[r2SCAN+SOC] NiPd3Zn (C2/m, monoclinic): orbital moments (spins along b, Ni) = 0.071 μB
[r2SCAN+SOC] AgMn2Zn9 (P4/mmm, tetragonal): orbital moments (spins along c, Ag) = 0.005 μB, orbital moments (spins along a, Ag) = 0.005 μB
[r2SCAN+SOC] Al4Co4La3 (I-43m, cubic): orbital moments (spins along [101], Co) = 0.065 μB, orbital moments (spins along [1 0 −1], Co) = 0.064 μB
[r2SCAN+SOC] MnPdAu (Cm): orbital moments (spins along [301], Pd) = 0.005 μB, orbital moments (spins along [301], Au) = 0.009 μB, orbital moments (spins along b, Pd) = 0.004 μB, orbital moments (spins along b, Au) = 0.009 μB
[r2SCAN+SOC] CrRu2Zn (P4/mmm, tetragonal): orbital moments (spins along c, Cr) = 0.015 μB, orbital moments (spins along a, Cr) = 0.004 μB
[r2SCAN+SOC] Cu4MnSn (F-43m, cubic): orbital moments (spins along [1 −1 1], Cu) = 0.002 μB, orbital moments (spins along [110], Cu) = 0.001 μB
[r2SCAN+SOC] Co2RuInN (P4/mmm): orbital moments (spins along c, N) = 0.001 μB, orbital moments (spins along a, Co) = 0.035 μB, orbital moments (spins along a, Ru) = -0.008 μB, orbital moments (spins along a, N) = 0.002 μB
[r2SCAN+SOC] Cu2F6H3 (C2/c, monoclinic): orbital moments (spins along [1 0 0.91], Cu) = 0.034 μB, orbital moments (spins along b, Cu) = 0.039 μB